Computed values

Task: estimate the r2SCAN+rVV10 result for the orthorhombic GeSe(100)/tetragonal La2O2Te(101) interface.
Answer: work of separation per unit area 0.485 J m-2, minimum interfacial distance 2.99 angstrom and potential step due to the interface dipole 1.12 eV

Q: What does r2SCAN+rVV10 give for I-42d ZnGeP2(101) on Fm-3m Li2S(110)?
A: The work of separation per unit area is 0.65 J m-2, the minimum interfacial distance is 2.30 angstrom and the potential step due to the interface dipole is 0.79 eV.

Q: What does r2SCAN+rVV10 give for the orthorhombic BaPbO3(121)/cubic BaF2(110) interface?
A: The work of separation per unit area is 0.636 J m-2, the minimum interfacial distance is 2.59 angstrom and the potential step due to the interface dipole is 1.75 eV.

Q: What does r2SCAN+rVV10 give for the γ-Bi2MoO6(110)/rhombohedral LiCoO2(10-14) interface?
A: The work of separation per unit area is 0.953 J m-2, the minimum interfacial distance is 1.85 angstrom and the potential step due to the interface dipole is -0.124 eV.

Q: What does r2SCAN+rVV10 give for the rhombohedral Pt3Te4(0001)/tetragonal LaCuOS(001) interface (remark: this method failed a lab check: work of separation)?
A: The work of separation per unit area is 0.87 J m-2.

Q: What does r2SCAN+rVV10 give for C2/m NbTe2(20-1) on P63mc ZnS(10-10) [4H polytype] (remark: this method failed a lab check: work of separation)?
A: The work of separation per unit area is 0.39 J m-2.

Task: estimate the r2SCAN+rVV10 result for the rhombohedral GeSb2Te4(0001)/trigonal BaMg2Bi2(0001) interface.
Answer: work of separation per unit area 0.430 J m-2 and minimum interfacial distance 3.01 angstrom

Q: What does r2SCAN+rVV10 give for the TiO2(112) (I4_1/amd)/orthorhombic Ag2O3(010) interface, lattice match 2?
A: The work of separation per unit area is 1.25 J m-2, the minimum interfacial distance is 1.91 angstrom and the potential step due to the interface dipole is 0.628 eV.

Task: estimate the r2SCAN+rVV10 result for P63/mmc V2GaC(10-10) on Im-3m Cr(110).
Answer: work of separation per unit area 3.07 J m-2, minimum interfacial distance 2.11 angstrom and work function difference (V2GaC minus Cr) -0.402 eV

Task: estimate the r2SCAN+rVV10 result for the tetragonal ZnSnP2(110)/cubic BaSnO3(110) interface.
Answer: work of separation per unit area 1.50 J m-2, minimum interfacial distance 2.14 angstrom and potential step due to the interface dipole 0.684 eV

Q: What does r2SCAN+rVV10 give for Pnma SrRuO3(010) on Fm-3m Fe3Al(100)?
A: The work of separation per unit area is 4.62 J m-2, the minimum interfacial distance is 1.84 angstrom and the work function difference (SrRuO3 minus Fe3Al) is 0.898 eV.

Q: What does r2SCAN+rVV10 give for the cubic PbS(100)/orthorhombic SrHfO3(010) interface?
A: The work of separation per unit area is 1.40 J m-2, the minimum interfacial distance is 2.67 angstrom and the potential step due to the interface dipole is 0.32 eV.

Task: estimate the r2SCAN+rVV10 result for the orthorhombic Ca3AsN(110)/orthorhombic TaVO5(100) interface.
Answer: work of separation per unit area 2.23 J m-2 and minimum interfacial distance 1.67 angstrom

Q: What does r2SCAN+rVV10 give for the rhombohedral NdAlO3(11-20)/tetragonal CuGaS2(110) interface?
A: The work of separation per unit area is 0.724 J m-2, the minimum interfacial distance is 1.94 angstrom and the potential step due to the interface dipole is -1.10 eV.

Task: estimate the r2SCAN+rVV10 result for the rhombohedral NaInSe2(01-12)/rhombohedral InSe(0001) interface.
Answer: work of separation per unit area 0.196 J m-2, minimum interfacial distance 3.53 angstrom and potential step due to the interface dipole 0.0516 eV

Task: estimate the r2SCAN+rVV10 result for the Pb(111)–Zr-ended 211 MAX-type Zr2SnC(0001) interface.
Answer: interface separation energy 2.89 J m-2, min(W_sep, 2γ_metal) 0.931 J m-2, wetting angle 0 ° and interfacial distance 2.56 angstrom

Task: estimate the r2SCAN+rVV10 result for the bcc Na(110)/monoclinic Lu2WO6(001) interface (remark: this method failed a lab check: work of separation).
Answer: work of separation per unit area 1.05 J m-2

Q: What does r2SCAN+rVV10 give for Cmcm TiSi2(010) on P63/mcm Ta5N6(10-10), fit 2?
A: The work of separation per unit area is 3.78 J m-2, the minimum interfacial distance is 2.10 angstrom and the work function difference (TiSi2 minus Ta5N6) is -0.284 eV.

Q: What does r2SCAN+rVV10 give for the Mg(0001)–B-ended aluminium diboride-type AlB2(10−14) interface (remark: this method failed its lab check)?
A: The interface separation energy is 2.11 J m-2, the min(W_sep, 2γ_metal) is 1.33 J m-2 and the wetting angle is 0 °.

Task: estimate the r2SCAN+rVV10 result for the rhombohedral KPrO2(10-14)/orthorhombic CaTiO3(010) interface, lattice match 2.
Answer: work of separation per unit area 2.70 J m-2, minimum interfacial distance 1.93 angstrom and potential step due to the interface dipole -2.85 eV

Task: estimate the r2SCAN+rVV10 result for the orthorhombic Cu3Sn(100)/fcc Pd(111) interface.
Answer: work of separation per unit area 3.84 J m-2, minimum interfacial distance 2.61 angstrom and work function difference (Cu3Sn minus Pd) -0.58 eV

Task: estimate the r2SCAN+rVV10 result for the tetragonal Pd4Se(001)/orthorhombic BiVO4(010) interface (remark: this method failed a lab check: work of separation).
Answer: work of separation per unit area 1.16 J m-2

Q: What does r2SCAN+rVV10 give for the tetragonal ZrAl3(001)/WC-type MoP(10-10) interface?
A: The work of separation per unit area is 2.91 J m-2, the minimum interfacial distance is 2.43 angstrom and the work function difference (ZrAl3 minus MoP) is -1.17 eV.

Task: estimate the r2SCAN+rVV10 result for the MoSi2-type TaNi2(001)/wurtz-kesterite Ag2ZnSiS4(010) interface (remark: this method failed a lab check: work of separation).
Answer: work of separation per unit area 1.91 J m-2